compound & theory & computed least direct gap [eV] & computed band gap with spin-orbit coupling [eV] & computed least direct gap with spin-orbit coupling [eV] \\
\hline
lanarkite-type Pb$_{2}$O(SeO$_{4}$) & HSE06 & 4.02 & 3.61 & 3.93 \\